Formula, Symmetry, Theory, Result
Rb₂CdCl₄, I4/mmm, PET-MAD-S 1.6 (machine-learned potential), unit cell volume (14 atoms) 441.5 Å³
Cd₂ZnTe₃, I4̄m2, PET-MAD-S 1.6 (machine-learned potential), unit cell volume (Z = 2) 394.1 Å³
Sc₄BAs₂, I4/mmm, revTPSS, unit cell volume 272.1 Å³; number of formula units Z 2
A15 V₃Ga, Pm3̄n, DFT (LDA), unit cell volume (8 atoms) 102.0 Å³
HoPt₂, Fd3̄m, SCAN, unit cell volume (24 atoms) 428.6 Å³
CdS, P6₃mc, DFT (PBE), unit cell volume 208.8 Å³; number of atoms in the cell 8; volume per atom 26.10 Å³
Rb₂PdF₃Br, Amm2, AM05, unit cell volume (Z = 2) 333.9 Å³
NaMnO₂, I4₁/amd, r²SCANh, unit cell volume 163.8 Å³; number of formula units Z 4; volume per atom 10.24 Å³
HfSc₅Ru₄Ni₂, I4/mmm, DFT (r2SCAN), unit cell volume 387.5 Å³; number of atoms in the cell 24; volume per atom 16.15 Å³
Ba₃IrN₃, P6₃/m, DFT (r2SCAN), unit cell volume (14 atoms) 319.3 Å³
SnGe2Si2C, P1, hybrid DFT (HSE06), unit cell volume 228.7 Å³; number of atoms in the cell 12
CdZn₃S₃Se, Cm, DFT (PBEsol), unit cell volume 340.7 Å³; number of formula units Z 2